Compound	Symmetry	Method	Volume of the unit cell (hexagonal axes) [Å³]	Number of formula units Z
MoNbCN	R3m	MACE-MPA-0 (machine-learned potential)	128.8	3